First-principles data

Compound  Space group  Theory  Result
CdSbO2Cl  P2_1/m, no. 11  r2SCAN  mean Bader charge (Cd) 1.31 e; mean Bader charge (Sb) 1.94 e; mean Bader charge (O) -1.28 e; mean Bader charge (Cl) -0.69 e
LuY3S4  C2/m  r2SCAN  mean Bader charge (Lu) 1.76 e; mean Bader charge (Y) 1.70 e; mean Bader charge (S) -1.72 e